When CuNiSr$_{2}$ (P6$_{3}$/mmc) is calculated with DFT (r2SCAN), the V/N is 29.9 Å3/atom. We ran hybrid DFT (HSE06) on SrBa$_{2}$SeO$_{6}$ (Fm$\bar{3}$m) and found that its V/N is 14.6 Å3/atom. When IrSbP (P2$_{1}$/c) is calculated with r2SCAN+rVV10, the V/N is 18.5 Å3/atom. We ran DFT (PBEsol) on AlTaSc$_{2}$C$_{2}$ (P6$_{3}$/mmc) and found that its V/N is 14.6 Å3/atom.